Calculated properties

We ran the study of adsorption in HSE06 (starting from r2SCAN's structures) on Ti₄SiC₂(130) in #63 and found that its DFT-HSE06 adsorption energy of atomic hydrogen is -1.39 eV.

When Zr₆In₅Al in #71 is calculated with r²SCAN, the interband imaginary permittivity ε″ at 3 eV is 16 and the interband imaginary permittivity ε″ at 5 eV is 13.

We ran r²SCAN on Mg₄ZnIn₇ in #164 and found that its elastic stiffness constant C11 is 58.4 GPa, its elastic stiffness constant C12 is 36.2 GPa, its elastic stiffness constant C13 is 43.5 GPa, its elastic stiffness constant C33 is 71.3 GPa, its elastic stiffness constant C44 is 21.4 GPa and its elastic stiffness constant C14 is -1.3 GPa.

We ran r2SCAN+rVV10 on Pm(0001) (P6₃/mmc) grown on Ir(111) (Fm3̄m) and found that its separation work is 4.49 J/m^2, its minimum distance across the interface d_min is 2.60 Å and its contact potential difference (CPD) is -2.33 eV.

When LaSi₅ in #12 is calculated with r²SCAN, the cell volume per atom is 21 Å^3/atom.

We ran HSE on C on Al's site next to interstitial O in alpha-Al2O3 in R-3c (remark: C_Al–O_i(-7) is lower with its parts further apart; the host may rearrange around C_Al–O_i(-7); some electrons of C_Al–O_i(-7) may be the host's own; C_Al–O_i(-7) may not be converged; the host may rearrange around C_Al(-3)) and found that its E_bind (n-type limit, EF = Ec, positive = bound) is 0.73 eV.

We ran r²SCAN on Mg2HfRh3 in P-3m1 and found that its heat of formation is -0.8 eV/atom.

We ran r²SCAN on CaScBi in P4/nmm and found that its bulk elastic modulus is 46 GPa.

We ran r2SCAN+rVV10 shifted to the HSE06 gap on CsCdPuS₃ in #63 and found that its refractive index at 589 nm for light polarized along a is 2.26, its refractive index along the b axis at 589 nm is 2.07 and its refractive index nc at 589 nm is 2.22.

We ran r²SCAN on the (101) facet of (B₄P₅H₂₀)(BF₄) in #1 and found that its specific surface energy is 0.1 J/m^2.

When LiDyP4O12 in C2/c (at 300 K) is calculated with r²SCAN, the 50% quantile of the κL-weighted phonon frequency distribution is 53 1/cm and the 90% quantile of the κL-weighted phonon frequency distribution is 183 1/cm.

We ran PET-OMat-S (machine-learned potential) on Hf₃ScBi₂ in #115 and found that its cell volume per atom is 24 Å^3/atom.

When La₄MgPd in #216 is calculated with r²SCAN, the Pd NQCC (absolute value) is 224 MHz and the maximum palladium nuclear quadrupole resonance (NQR) frequency is 67.1 MHz.

We ran r²SCAN on BaTaRhO₆(112̄0) in #149 (5.3 Å film) and found that its mean nearest-neighbour distance is 1.922 Å, its extent of the slab's atomic coordinates along the surface normal is 5.042 Å and its separation of the closest pair of atoms is 1.766 Å.

We ran DD-RSH-CAM on N on S's site in Ag2BeSiS4 in I-4 (remark: further charges may be stable) and found that its acceptor level (0/−1) above Ev is 0.76 eV and its acceptor level (0/−1) below Ec is 3.17 eV.

We ran r²SCAN on In₂Al₃P₅ in #119 (at 3 GPa) and found that its cell volume per atom is 22 Å^3/atom.

When an aluminum-on-selenium antisite defect (Al_Se) in Al₂Se₃ in #9 (site 4a at 0.15 0.25 0.89) is calculated with r2SCAN+rVV10 with HSE06 band edges (remark: further charges may be stable), the acceptor level (0/−1) above Ev is 1.64 eV and the acceptor level (0/−1) below Ec is 1.33 eV.

We ran MACE-MPA-0 (machine-learned potential) on TiMo₂Cr in #123 and found that its bulk elastic modulus is 235 GPa.

When Mn₂Pt₃Cu₃ in #47 is calculated with r²SCAN, the elastic stiffness constant C44 is 104 GPa, the elastic stiffness constant C55 is 93.7 GPa and the elastic stiffness constant C66 is 101 GPa.

When magnesium replacing indium paired with magnesium replacing indium (Mg_In–Mg_In) in bixbyite In₂O₃ in #206 is calculated with r²SCAN (remark: the host may rearrange around Mg_In–Mg_In(+1); the host may rearrange around Mg_In(+1)), the E_bind (Mg_In⁰ + Mg_In⁺¹ -> (Mg_In–Mg_In)⁺¹, positive = bound) is 0.89 eV.

When BaSi in Cmcm is calculated with r²SCAN, the Ba 5d PDOS at EF (states/eV/Ba atom) is 0.51 and the Si 3p PDOS at EF (states/eV/Si atom) is 0.16.

We ran r²SCAN on Sn3W(PO4)6 in R3 (at 300 K) and found that its size of cubic forces relative to harmonic forces in per cent for classical thermal motion is 13.

When TiFeIrZn in F-43m (spins parallel) is calculated with MGGAC, the total magnetic moment per atom is 0.3 μB per atom.

When SnH₄ in #15 is calculated with r2SCAN+rVV10, the heat of formation is 0.3 eV/atom.

We ran LDA (VWN) on RbKZn₂As₂ in #164 (on the lattice of RbKZn2P2) and found that its calculated Eg is 0.3 eV.

When NbNiSi₃ in #65 (-0.8% uniaxial strain along [001]) is calculated with HISS, the calculated Eg is 0.0 eV.

When MnNb₁₂O₁₁ in #139 (double counting: following, bands: pbesol, kelvin: 600) is calculated with PBEsol+DMFT at 600 K, paramagnetic, the DMFT bandgap Eg in the PM phase is 0.0 eV, the DMFT persistent local moment is 1.08 μ_B and the instantaneous local moment from dynamical mean-field theory is 1.92 μ_B.

When MgTi₄Rh₅ in #123 is calculated with r²SCAN, the product of resistivity and electron mean free path along the least favourable axis is 49.8 ×10⁻¹⁶ Ω m².

We ran r2SCAN+U+rVV10 shifted to the HSE06 gap on CsBiFeCl₆ in #5 and found that its energy at which direct absorption first reaches 1 per micrometre is 3.82 eV, its calculated E_onset − Eg is 0.11 eV, its energy at which direct absorption first reaches 10 per micrometre is 4.94 eV, its direct optical absorption coefficient α at λ = 589 nm is 0.00 per μm and its ideal solar cell efficiency for a 0.5 μm thick absorber with direct absorption only is 0.1 %.

We ran HSEsol on AlZr₄In₅ in #123 and found that its calculated Eg is 0.0 eV.

Experimentally, TiN (phase not stated) has a band gap of 0 eV (metallic, no gap). We ran HSE on TiN in #187 and found that its calculated Eg is 0.0 eV.

When CsKCuCl₄ in #11 is calculated with r2SCAN+U+rVV10, the mean net atomic charge of Cs from Bader analysis is 0.88 e, the mean net atomic charge of K from Bader analysis is 0.86 e, the mean net atomic charge of Cu from Bader analysis is 0.95 e and the mean net atomic charge of Cl from Bader analysis is -0.67 e.